Computed values

With MACE-MPA-0 (machine-learned potential), we obtain for HfTiAl6 in P4/mmm a Hill-averaged shear modulus G_H of 66.19 GPa, a Young's modulus (Voigt–Reuss–Hill average) of 167.0 GPa, a second-order elastic constant C11 of 181.6 GPa, a second-order elastic constant C12 of 85.19 GPa, a second-order elastic constant C13 of 83.66 GPa and a second-order elastic constant C33 of 181.9 GPa.
Calculations on BaAs2O6 in P63/mcm (temp. 300 K) with r²SCAN yield a wavenumber below which modes carry 50% of the heat in a polycrystal with 100 nm grains of 115 cm⁻¹ and a wavenumber below which modes carry 90% of the heat in a polycrystal with 100 nm grains of 354 cm⁻¹.
Calculations on Zr4CoNi3Si4 in Pm with MS-PBEl yield a DOS near E_F (about ±0.4 eV) of 0.567 states/eV per atom.
With r2SCAN+rVV10, we obtain for RbAgNpBr6 in P-31c a J_s of 0.10 T.
With PET-OMat-S (machine-learned potential), we obtain for SnMgSeTe in P63mc an E_f of -0.64 eV/atom.
Calculations on Heusler NbRu2Ga with HSE12s yield a cell volume per atom of 14.3 Å³ per atom.
With r²SCAN, we obtain for BaIrO3 in C2/c an elongation of the equilibrium crystal habit of 1.25, an equilibrium crystal shape (ECS) flatness of 1.029, a fraction of the Wulff shape covered by the predominant {hkl} family of 21 %, a weighted surface energy γ̄ (Wulff shape) of 0.91 J/m2, an energy of formation of a 5 nm nanocrystal of -1.690 eV/atom and a sphericity (Wulff construction) of 0.94.
With r²SCAN, we obtain for Zr2MnAl3 in P63/mmc a Bader partial charge averaged over Zr sites of 1.06 e, a Bader partial charge averaged over Mn sites of -0.94 e and a Bader partial charge averaged over Al sites of -0.39 e.
With GGA-PBEsol, we obtain for Pd3Co4Ru in Cm a calculated electronic band gap of 0.00 eV.
With r²SCAN, we obtain for Au4In2Ga in Cmcm a DOS at the Fermi level of 0.33 per eV per atom.
With r2SCAN+SOC, we obtain for InPS2Se2 in P1 a cell volume per atom of 27.0 Å³ per atom.
With r²SCAN, we obtain for TiNbMoRh in P4mm a maximum ρλ over the transport axes of 36.5 ×10⁻¹⁶ Ω m².
Calculations on Ir substituting for Zn in LiNbO3-type ZnTiO3 in R3c (1 of 8 replaced) with MS0 yield a total spin magnetic moment of the cell of 1 μ_B and a maximum spin magnetic moment on a single atom of 0.163 μ_B.
With rVV10, we obtain for VSnPtSe6 in Cm (ferromagnetic) a DOS near E_F (about ±0.4 eV) of 0.528 states/eV per atom, a spin polarization near E_F of 48.85 % and a maximum spin magnetic moment on a single atom of 1.346 μ_B.
With DFT-LDA, we obtain for CuInSn in F-43m a second-order elastic constant C44 of 23.88 GPa, a Poisson's ratio (Hill) of 0.353, a longitudinal wave velocity of the polycrystalline aggregate of 3.821 km/s, a transverse sound velocity v_t of the polycrystalline aggregate of 1.823 km/s and a θ_D from the mean sound velocity of 224.2 K.
With r²SCAN, we obtain for RhNbO4 in I41md a powder d_eff of 43.3 pm/V, a max. d_SHG (all polarizations parallel) of 51.5 pm/V and a Miller coefficient of 0.098 pm/V.